Computed values

ZrAg4As3 [P2_1/m] by r2SCAN+rVV10 → volume of the unit cell (32 atoms) 582.4 Å³
CaGa2 [P63/mmc] by DFT-r2SCAN → volume of the unit cell (6 atoms) 125.9 Å³
FePtNi6 [Fm-3m] by DFT-PBEsol → volume of the unit cell (Z = 4) 357.9 Å³
InSb5Se4Te5 [Cm] by rVV10 → volume of the unit cell (30 atoms) 946.4 Å³, volume per atom 31.55 Å³
Si3H3OBr7·2H2O [P1] by r2SCAN+D4 → volume of the unit cell 441.0 Å³, number of formula units Z 1
CsSiH2 [C2] by DFT-PBEsol → volume of the unit cell (Z = 4) 415.2 Å³, volume per atom 25.95 Å³
CuSnP [R-3m] by r2SCAN+rVV10 → volume of the unit cell (hexagonal axes) 338.6 Å³, number of formula units Z 6
In3Al2PSb4 [R3m] by DFT-PBEsol → volume of the unit cell (hexagonal axes) 912.9 Å³, number of atoms in the cell 30, volume per atom 30.43 Å³
K3Au3P2 [R-3m] by DFT-r2SCAN → volume of the unit cell (hexagonal axes, Z = 3) 643.9 Å³
Hf3In4 [P4/mbm] by DFT-r2SCAN → volume of the unit cell 324.5 Å³, number of formula units Z 2, volume per atom 23.18 Å³
FeTiAsSe2 [P2/m] by r2SCAN+rVV10 → volume of the unit cell 360.8 Å³, number of atoms in the cell 20
CaMgAsCl [Pmm2] by SevenNet-0 (machine-learned potential) → volume of the unit cell 101.0 Å³, number of atoms in the cell 4, volume per atom 25.24 Å³
TiTaRuAl3 [Amm2] by MACE-MPA-0 (machine-learned potential) → volume of the unit cell 185.8 Å³, number of formula units Z 2
Tl6Au5Te6 [P-1] by r2SCAN+rVV10 → volume of the unit cell (Z = 1) 517.3 Å³, volume per atom 30.43 Å³
Nb5Pd4Au [P4/mmm] by DFT-PBEsol → volume of the unit cell (Z = 1) 159.8 Å³
Cd4Se2STe [Pmm2] by PET-MAD-S 1.6 (machine-learned potential) → volume of the unit cell 234.9 Å³, number of formula units Z 1